{"compound": "spinel CoFe2O4", "space_group": "Fd-3m", "system": "at 300 K", "method": "r²SCAN+U", "frequency below which heat is carried in 100 nm grains (50%) [cm-1]": 99, "frequency below which heat is carried in 100 nm grains (90%) [cm-1]": 249}
{"compound": "Mn₄Co₁₁Ga₅", "space_group": "R3̄m", "method": "r²SCAN", "states at the Fermi level per eV per atom of its element (Mn 3d)": 0.38, "states at the Fermi level per eV per atom of its element (Co 3d)": 0.51, "states at the Fermi level per eV per atom of its element (Ga 4s)": 0.021, "states at the Fermi level per eV per atom of its element (Ga 4p)": 0.17}
{"compound": "Si₂(CN₂)N₂", "space_group": "Aea2", "system": "tantalum interstitial defect", "method": "r²SCAN with HSE06 band edges", "remark": "further charges may be stable", "transition level below conduction band (+4/+3) [eV]": 5.77, "transition level above valence band (+3/+2) [eV]": 0.48, "transition level below conduction band (+3/+2) [eV]": 5.29, "transition level above valence band (+2/+1) [eV]": 1.41, "transition level below conduction band (+2/+1) [eV]": 4.37}
{"compound": "YGaAl", "space_group": "P6₃/mmc", "method": "r²SCAN", "magnetic moment [μB per atom]": 0.00}
{"compound": "CdFeRh₄Al₂", "space_group": "P4/mmm", "method": "r²SCAN", "transverse speed of sound in a polycrystal [km/s]": 3.192, "elastic Debye temperature [K]": 439.8}
{"compound": "Ti₂CSi", "space_group": "Pmc2₁", "method": "r²SCAN", "remark": "doubtful", "electron-phonon coupling constant λ": 0.133, "electrons' mean free path at 300 K [nm]": 14.04}
{"compound": "In0.5625Ga0.4375As0.5Sb0.5/GaSb on GaSb(110)", "method": "HSE06 + spin-orbit coupling", "electron barrier from the first layer into the second [eV]": 0.548, "hole barrier from the first layer into the second [eV]": -0.243, "theoretical first layer's gap [eV]": 0.288, "theoretical second layer's gap [eV]": 0.593}
{"compound": "WPdNi₄", "space_group": "F4̄3m", "method": "PET-OMat-S (machine-learned potential)", "volume [Å³ per atom]": 12.1}
{"compound": "Cd₃Se₂Te", "space_group": "Imm2", "method": "HSE", "lowest optical phonon at the zone centre (negative if imaginary) [cm⁻¹]": 40.73}
{"compound": "MgAl₂TeSe₃", "space_group": "P1", "method": "r²SCAN+rVV10 and r²SCAN", "largest longitudinal e [C/m²]": 0.23, "largest longitudinal d [pC/N]": 4.4, "largest shear d [pC/N]": 8.6, "size of hydrostatic d [pC/N]": 0.7, "largest longitudinal g [mV m/N]": 61.6, "largest thickness coupling k2 [%]": 1.0}
{"compound": "RbBaPuO4", "space_group": "I4mm", "method": "r²SCAN", "distance to the next valence band of its spin [eV]": 0.23}
{"compound": "B2 CoGa", "method": "r²SCAN", "highest phonon frequency [cm-1]": 288, "mean phonon frequency [cm-1]": 194, "Debye temperature of the mean phonon frequency [K]": 373, "widest phonon gap [cm-1]": 0, "zero point energy [meV/atom]": 36.1, "isochoric specific heat at 298 K [J/(g K)]": 0.359}
{"compound": "tetragonal Cu₂ZnSnS₄(001) with a cubic NaCl(100) overlayer, fit 2", "method": "r²SCAN+rVV10", "work of separation [J/m²]": 0.452, "shortest distance across [Å]": 2.52}
{"compound": "Na₃Cr₂TiTe₆", "space_group": "C2/m", "method": "r²SCAN+rVV10", "site moments (Cr) [μB]": 3.22, "site moments (Ti) [μB]": 0.93}
{"compound": "Er₂Zn(SO₄)₂(TeO₃)₂", "space_group": "P1̄", "method": "r²SCAN", "highest polar longitudinal frequency [cm-1]": 1229}
{"compound": "SrAl₄O₇", "space_group": "C2/c", "method": "r²SCAN", "magnetic moment [μB per atom]": 0.00}